Cs2MgCl4 in Pnma; r2SCAN+rVV10; unit cell volume (28 atoms): 931.3 Å³
rocksalt rubidium chloride; DFT-PBEsol; unit cell volume: 280.2 Å³; number of atoms in the cell: 8
La3Ni3Ru in C2/m; DFT-r2SCAN; unit cell volume (Z = 4): 611.8 Å³
SrGaAlTeSe3 in Aem2; DFT-r2SCAN; unit cell volume: 809.0 Å³; number of formula units Z: 4
Ta3SbO10 in Pm; DFT-PBE; unit cell volume: 198.0 Å³; number of atoms in the cell: 14; volume per atom: 14.14 Å³
Al1 Hf1 Ni1 in P$\bar{6}$2m; DFT-PBE; unit cell volume: 141.4 Å³; number of atoms in the cell: 9
AsVO4 in Cmcm; DFT-PBE; unit cell volume: 289.7 Å³; number of formula units Z: 4
Al2 Cu2 Se1 Te3 in C2; SevenNet-0 (machine-learned potential); unit cell volume: 423.8 Å³; number of formula units Z: 2
Pd2CuSn in P4/mmm; SevenNet-l3i5 (machine-learned potential); unit cell volume: 63.49 Å³; number of atoms in the cell: 4; volume per atom: 15.87 Å³
AgAlS$_{2}$ (silver thioaluminate) in Ama2; DFT (LDA); unit cell volume (Z = 8): 648.2 Å³; volume per atom: 20.26 Å³
NdAg2Si2 in I4/mmm; DFT-r2SCAN; unit cell volume (Z = 2): 191.1 Å³
Ba3 Bi2 Li2 Na1 Sb1 in Ima2; SevenNet-l3i5 (machine-learned potential); unit cell volume (36 atoms): 1255 Å³
Al2 Ga3 P4 Sb1 in R3m; DFT-HSE06; unit cell volume (hexagonal axes): 659.9 Å³; number of formula units Z: 3; volume per atom: 22.00 Å³
Ag1 Cu3 Se2 in R$\bar{3}$m; DFT-r2SCAN; unit cell volume (hexagonal axes, Z = 3): 303.9 Å³; volume per atom: 16.88 Å³
Al1 Ba2 Zn2 in C2/m; DFT-HSE06; unit cell volume (Z = 2): 308.6 Å³; volume per atom: 30.86 Å³
Al4 Cu1 Ga1 O8 in R3m; DFT-r2SCAN; unit cell volume (hexagonal axes): 395.8 Å³; number of atoms in the cell: 42